Computed values

crystal  space group  case  functional  remark  result
In2MgSc3 (11-4)  C2/m  In2MgSc3-terminated, with In2MgSc3 beneath  DFT-r2SCAN  -  Δz of surface Mg (positive away from the slab center) 0.13 Å
dolomite CaMgC2O6 (10-14)  R-3  O-terminated, with O and CaMgC2O2 beneath  DFT-r2SCAN  -  Δz of surface O (positive away from the slab center) -0.13 Å
AlLiK2P2 (010)  Ibam  K-terminated, with P beneath  DFT-r2SCAN  The ionisation energy lies outside the usual range, so it may be wrong  Δz of surface K (positive away from the slab center) 0.00 Å
L12 AgCu3 (111)  Pm-3m  AgCu3-terminated, with AgCu3 beneath  DFT-r2SCAN  -  Δz of surface Cu (positive away from the slab center) -0.10 Å; Δz of surface Ag (positive away from the slab center) 0.09 Å
Pd3Nb2S8 (110)  Pbam  Pd-terminated, with S, S and Nb beneath  DFT-r2SCAN  -  Δz of surface Pd (positive away from the slab center) -0.07 Å
Bi5Nb3O15  Pnc2  (010) surface, ending in O over half a plane of O and O  r2SCAN+rVV10  -  Δz of surface O (positive away from the slab center) -0.26 Å
Co6Ca2P5 (103)  I4/mmm  terminated by a half layer of Co, with a half layer of P, P, a half layer of Co and P beneath  DFT-r2SCAN  -  Δz of surface Co (positive away from the slab center) -0.26 Å
MnSrAsF (114)  P4/nmm  As-terminated, with Sr beneath  DFT-r2SCAN  -  Δz of surface As (positive away from the slab center) 0.01 Å
La3SbO3  C2/m  (100) surface, ending in O over La2Sb  DFT-r2SCAN  -  Δz of surface O (positive away from the slab center) -0.14 Å
Sc3Ge7 (110)  Cmmm  terminated by a half layer of Ge, with Ge and Sc beneath  DFT-r2SCAN  -  Δz of surface Ge (positive away from the slab center) 0.16 Å
BaPdIn2  Cmcm  (001) surface, ending in In over BaPd  DFT-r2SCAN  -  Δz of surface In (positive away from the slab center) -0.12 Å
ZnIr4B3 (001)  Pmmm  terminated by a half layer of Zn, with Ir, B and Ir beneath  DFT-r2SCAN  -  Δz of surface Zn (positive away from the slab center) -0.28 Å
Ti2GeSi  P21/m  (100) surface, ending in TiSi over Ge  DFT-r2SCAN  -  Δz of surface Si (positive away from the slab center) -0.04 Å; Δz of surface Ti (positive away from the slab center) -0.17 Å
ZnPd3Sr3 (001)  Cmcm  terminated by a half layer of Zn, with Pd beneath  DFT-r2SCAN  -  Δz of surface Zn (positive away from the slab center) -0.33 Å
RhInCa2O6 (10-1)  P2_1/c  O-terminated, with O, O and Ca2InRh beneath  DFT-r2SCAN  -  Δz of surface O (positive away from the slab center) -0.22 Å
Bi6ZnO16S2 (100)  C2  O-terminated, with O beneath  DFT-r2SCAN  -  Δz of surface O (positive away from the slab center) -0.10 Å
CrCaF5 (001)  C2/c  terminated by a half layer of CaF, with F beneath  r2SCAN+U  -  Δz of surface F (positive away from the slab center) -0.01 Å; Δz of surface Ca (positive away from the slab center) -0.86 Å
VIr2Al8  Immm  (011) surface, ending in half a plane of V over Al  DFT-r2SCAN  -  Δz of surface V (positive away from the slab center) -0.31 Å
Cs2Ge2Se5 (110)  C2/c  Se-terminated, with Cs beneath  r2SCAN+rVV10  -  Δz of surface Se (positive away from the slab center) 0.02 Å
Ca2As (101)  I4/mmm  terminated by a half layer of Ca, with Ca and As beneath  r2SCAN+rVV10  -  Δz of surface Ca (positive away from the slab center) 0.44 Å
high-temperature V3O5  C2/c  (10-1) surface, ending in half a plane of O over O and V  DFT-r2SCAN  -  Δz of surface O (positive away from the slab center) -0.14 Å
PdCoSb2 (0001)  P-3m1  terminated by a half layer of Pd, with Sb beneath  DFT-r2SCAN  -  Δz of surface Pd (positive away from the slab center) -0.19 Å
As2Te3O11 (010)  P-1  terminated by O (out of AsTeO), with O, O, AsTe (out of AsTeO) and O beneath  r2SCAN+rVV10  -  Δz of surface O (positive away from the slab center) -0.74 Å
HfS2  Fd-3m  (100) surface, ending in HfS2 over HfS2  DFT-r2SCAN  -  Δz of surface Hf (positive away from the slab center) -0.25 Å